{"formula": "BaMg2N2", "sg": "P-3m1", "xc": "MS-B86bl", "unit cell volume [Å³]": 80.15, "number of atoms in the cell": 5}
{"formula": "Fe3CoPdNi7", "sg": "Pmm2, No. 25", "xc": "EAM (force field)", "unit cell volume (Z = 1) [Å³]": 138.1}